formula & symmetry & system & theory & remark & result \\
\hline
CsMnSb & P4/nmm & - & r2SCAN+rVV10 & - & calculated band gap 0.98 eV \\
CoMoTe4 & R3m, no. 160 & - & r2SCAN+rVV10 & - & enthalpy of formation -0.21 eV per atom \\
Sc3Cu3Sb4 & I-43d & temperature: 300, bands: hse06, carriers: holes, doping: 19 & strained cells' levels (r2SCAN, without spin-orbit coupling) & - & deformation potential constant for holes 1.2 eV \\
HgBeS2 (110) & I-42d, no. 122 & S-terminated, with HgBe beneath & DFT (r2SCAN) & - & surface energy per unit area 0.42 J/m^2 \\
Bi7Al8W(BO3)16 & C2 & - & DFT (r2SCAN) & - & K_0 31 GPa \\
LaPdSi & P2_13, no. 198 & point defect Sr_La, substituted fraction x = 1/8 & DFT (r2SCAN) & - & substitution energy 0.60 eV \\
NaYZn17 & R3m, no. 160 & - & DFT (r2SCAN) & - & V/N 15.5 Å3/atom \\
Ti4W & P2_1/m, no. 11 & - & DFT (r2SCAN) & - & enthalpy of formation 0.06 eV per atom \\
monoclinic double perovskite Sr2ScNbO6 (010) & - & 11.4 Å thick film & DFT (PBEsol) & - & surface ionization potential (IP) 5.89 eV \\
delafossite AgCrO2 & R-3m & at 300 K & r2SCAN+U & - & median mean free path (MFP) of heat-conducting phonons 61 nm; median group speed of heat-conducting phonon modes 4.3 km/s; median heat-carrier lifetime 13 ps \\
Cs2TcClF5 & I4mm, no. 107 & - & DFT (r2SCAN) & - & m*_DOS (electrons) 39 m_0; effective density of states at the conduction band edge at 300 K 6.2e+21 cm⁻³; CB1–CB2 separation within the CBM spin channel 0.00 eV; density of states effective mass of holes 29 m_0; effective DOS N_v (T = 300 K) 4e+21 cm⁻³; ΔE to next VB (same spin) 0.02 eV \\
NaAg2InF8 & I422, no. 97 & - & hybrid DFT (HSE06) & - & calculated band gap 3.15 eV \\
Zn2LaS3 & P-3m1, no. 164 & - & DFT (r2SCAN) & - & lowest optical phonon frequency at Γ (imaginary shown as negative) -37.98 cm⁻¹ \\
AgZn2AlSe4 (100) & I-42m, no. 121 & 5.8 Å thick film & hybrid DFT (HSE06) & - & calculated band gap 2.23 eV \\
brookite TiO2 & Pbca & C on O's site, site 8c at 0.18 0.51 0.35 & r2SCAN with HSE06 band edges & further charges may be stable & zero-phonon transition energy for hole capture by the q = -2 defect 2.58 eV; Franck–Condon relaxation energy on hole trapping by the -2 charge state 0.69 eV; average phonon energy for hole capture in charge state -2 74 meV; lower limit of the Huang-Rhys parameter for hole capture at q = -2 9.2; luminescence band maximum for radiative capture of a hole by the defect with charge -2 1.90 eV \\
RhVO4 & Pc & no spin & r2SCAN+U & - & V/N 10.1 Å3/atom \\